Simulation summary

La2Pd6GeB (R-3m)
functional: r²SCAN
imaginary part of the dielectric constant due to interband transitions at 3 eV: 10
imaginary part of the dielectric constant due to interband transitions at 5 eV: 8.5